Crystal & Space group & Method & Remark & Result \\
\hline
Bi2NiAlO6 & #146 & DFT-PBEsol & - & unit cell volume (hexagonal axes, Z = 3) 335.0 Å³ \\
HfZrIr2Ni2 & #6 & DFT-r2SCAN & - & unit cell volume 94.32 Å³; number of formula units Z 1 \\
Ca3Cu7MgZn & R-3m & DFT-r2SCAN & - & volume of the conventional unit cell (hexagonal axes) 1217 Å³; number of formula units Z 6 \\
La2TeH4 & R-3m & AM05 & - & unit-cell volume (hexagonal axes) 337.4 Å³; number of atoms in the cell 21 \\
Cu2MoO5 & #12 & DFT-r2SCAN & - & volume of the conventional unit cell (32 atoms) 426.2 Å³; volume per atom 13.32 Å³ \\
Lu2Zn4HfO4S5 & #119 & DFT-r2SCAN & - & unit cell volume 553.6 Å³; number of atoms in the cell 32 \\
AgCd2GaS4 & #121 & PET-OMAD-S (machine-learned potential) & - & volume of the conventional unit cell (Z = 2) 365.1 Å³ \\
Pd5ZnSe & #123 & DFT (LDA) & - & cell volume V (Z = 1) 105.2 Å³ \\
Te2SeSO8 & #8 & r2SCAN+D4 & - & cell volume (Z = 2) 359.2 Å³ \\
Cs4HgP2 & #166 & PBEsol+D3(BJ) & - & unit cell volume (hexagonal axes) 833.0 Å³; number of atoms in the cell 21 \\
P4N6O & #58 & r2SCAN+D4 & - & volume of the conventional unit cell (Z = 2) 284.7 Å³ \\
Ga3AlN4 & #156 & DFT-r2SCAN & - & cell volume V (16 atoms) 178.8 Å³; volume per atom 11.17 Å³ \\
cubic zirconium nitride & - & DFT-PBE & - & unit cell volume (8 atoms) 97.11 Å³ \\
SnSiO4 & #3 & DFT-PBEsol & - & cell volume V 266.3 Å³; number of atoms in the cell 18; volume per atom 14.80 Å³ \\
MoCrAl & #107 & DFT-PBE & doubtful & unit cell volume 85.05 Å³; number of atoms in the cell 6 \\
ZrSnO4 & #65 & HISS & - & unit cell volume (12 atoms) 146.9 Å³ \\